Calculations on Y₂SiMoO₈ [No. 82] (under biaxial strain of +1.2% in the (001) plane) with HISS+SOC yield a calculated band gap of 4.36 eV.
With r²SCAN, we obtain for brannerite-type magnesium metavanadate [No. 12] (at a temperature of 300 K) a cubic forces at classical thermal displacements percent of harmonic of 14, a four phonon percent of heat carrying phonons scattering of 9 and a tunnelling percent of conductivity of 10.
Calculations on Fm-3m HoAs(100) on P-4m2 InGaP2(001) [zincblende (100)], fit 4 with r2SCAN+rVV10 yield a shortest distance across of 2.47 Å and an interface dipole of -0.565 eV.
Calculations on C₆H₈N₂NiO₄S [No. 63] with r2SCAN+rVV10 shifted to the HSE06 gap yield a refractive index at 589 nm (along a) of 1.88, a refractive index at 589 nm (along b) of 1.73 and a refractive index at 589 nm (along c) of 1.99.
With r2SCAN+rVV10, we obtain for ZrNi₃ (10-10) on TeO₃ (10-11) (remark: this method failed a lab check: work of separation) a work of separation of 5.75 J/m².
Calculations on Gd2S3-type scandium oxide with r²SCAN yield an electrons per atom (filled shells, Sc 3d) of 1.2, a band centre from the valence band top (filled shells, Sc 3d) of -2.72 eV, an electrons per atom (filled shells, O 2p) of 5.0 and a band centre from the valence band top (filled shells, O 2p) of -2.27 eV.
With r²SCAN, we obtain for CoMn₅N₄ (cobalt manganese nitride) [No. 123] a bulk modulus of 139 GPa.
Calculations on C₁₂H₈Cl₂CuN₄ [No. 14] with r2SCAN+rVV10 yield a mean Bader charge (Cu) of 1.06 e, a mean Bader charge (C) of 0.36 e, a mean Bader charge (N) of -1.28 e, a mean Bader charge (H) of 0.14 e and a mean Bader charge (Cl) of -0.64 e.